DFT results

| Crystal | Symmetry | Method | Result |
|---|---|---|---|
| trigonal cesium hexachloroprotactinate(IV) (Cs2PaCl6) | P-3m1 | HSE06 | theoretical min. direct gap 3.39 eV |
| trigonal Fr3Sb2Cl9 | P-3m1 | r²SCAN+rVV10 | splitting of the top two valence bands 1.90 eV |